DFT-PBEsol predicts that SrZnOTe (P63mc) has a conventional cell volume of 182.4 Å³ and a number of atoms in the cell of 8.